## fcc Co
GGA-PBE results
cell volume V: 43.60 Å³
number of atoms in the cell: 4
volume per atom: 10.90 Å³

## Zr2FeCo2 (No. 71)
r²SCAN results
cell volume V (10 atoms): 156.0 Å³
volume per atom: 15.60 Å³

## orthorhombic Ca2Ge
revPBE+D3 results
cell volume V (Z = 4): 316.8 Å³

## Hf5Ti2B2 (No. 11)
r²SCAN results
cell volume V (72 atoms): 1233 Å³

## Fe2Mn (No. 12)
PET-OMat-S (machine-learned potential) results
cell volume V: 67.11 Å³
number of formula units Z: 2

## orthorhombic ZnGeN2 (Pna21)
GGA-PBEsol results
cell volume V (Z = 4): 181.0 Å³

## GaGe2Bi (I-42d)
r²SCAN results
cell volume V: 439.7 Å³
number of atoms in the cell: 16

## BaCrReO6 (P312)
r2SCAN+U results
cell volume V (9 atoms): 131.8 Å³
volume per atom: 14.65 Å³